With r²SCAN, we obtain for the (010) orthorhombic Pd3Ge surface (Pnma) (film thickness 7.8 Å) a mean nearest-neighbor separation of 2.399 Å, a slab thickness between the outermost nuclei of 6.721 Å and a shortest interatomic distance d_min of 2.379 Å. Calculations on Pd2Pt2Al (I4/mmm) (on the lattice of Pd2Au2Al) with r²SCAN yield a mean nearest-neighbor separation of 2.680 Å and an average distance from the Pt site to its 12 nearest neighbors of 2.882 Å. Calculations on orthorhombic ordered W0.75Mo0.25Se1.5Te0.5 (Pmm2) (+2.25% shear deformation between [010] and [001]) with r2SCAN+D3(BJ) yield a mean nearest-neighbor separation of 2.560 Å, a shortest center-to-vertex distance in the Se coordination polyhedron of 2.520 Å and a longest Se bond length in the first coordination shell of 2.546 Å. With r²SCAN, we obtain for monoclinic Mo3Ru (P2/m) (using the Mo3Ag cell parameters) a mean nearest-neighbor separation of 2.657 Å and an average distance from the Ru site to its 14 nearest neighbors of 2.926 Å.